First-principles data

r2SCAN+D3(BJ)-ATM predicts that Br4 Cs1 Ge1 Rb1 (I4mm, tetragonal) has a unit cell volume of 521.5 Å³, a number of atoms in the cell of 14 and a volume per atom of 37.25 Å³.

LDA gives Ir a unit cell volume of 55.08 Å³ and a number of atoms in the cell of 4.

HSE06 gives ordered TlGaS1.5Te0.25Se0.25 (Cm, monoclinic) (remark: doubtful: it relaxed to a cell whose proportions differ from the given one's by over 8%) a unit cell volume (32 atoms) of 836.4 Å³ and a volume per atom of 26.14 Å³.

r²SCAN predicts that In2 Mg1 (Cm, monoclinic) has a unit cell volume (12 atoms) of 292.1 Å³.

PBEsol gives Ga4 In1 Sb5 (R3m, rhombohedral) a unit cell volume (hexagonal axes) of 892.6 Å³ and a number of formula units Z of 3.

EAM (force field) gives PtPdCo4 (R-3m) a unit cell volume (hexagonal axes) of 236.0 Å³, a number of formula units Z of 3 and a volume per atom of 13.11 Å³.

PBE predicts that Nb1 O4 Ti1 (I-4m2, tetragonal) has a unit cell volume (Z = 2) of 150.8 Å³.

r2SCAN+D4 gives Pt3Se4 (R-3m) a unit cell volume (hexagonal axes, Z = 3) of 422.3 Å³.

PBEsol predicts that K1 O6 Pb2 Y1 (I-42m, tetragonal) has a unit cell volume of 283.5 Å³ and a number of formula units Z of 2.

PBEsol predicts that Ag1 La1 Mg1 Y1 (P4mm, tetragonal) has a unit cell volume of 104.8 Å³, a number of formula units Z of 1 and a volume per atom of 26.21 Å³.

HSE06 gives Ba1 Nb2 O6 (Pmma, orthorhombic) a unit cell volume (Z = 2) of 252.0 Å³.

MACE-MPA-0 (machine-learned potential) gives GaAlO3 (Cm) a unit cell volume (Z = 4) of 205.6 Å³.

r²SCAN gives Ag1 In5 Y6 (Cmmm, orthorhombic) a unit cell volume of 627.6 Å³ and a number of formula units Z of 2.

r²SCAN predicts that Ti1 W1 (Cmmm, orthorhombic) has a unit cell volume of 64.19 Å³ and a number of atoms in the cell of 4.

r2SCAN+rVV10 gives Mg3SbAs (R3m) a unit cell volume (hexagonal axes, Z = 3) of 394.9 Å³.

r²SCAN predicts that Si3 Sr3 Y2 (C2/c, monoclinic) has a unit cell volume of 5178 Å³ and a number of atoms in the cell of 160.